r²SCAN+U, scaled to measurement gives CdSiN2 [Pna2_1] an energy of Mn²⁺'s emission from r2SCAN+U of 2.27 eV.
r²SCAN+U, scaled to measurement gives AgMgPS4 [I-4] an energy of Mn²⁺'s emission from r2SCAN+U of 1.70 eV.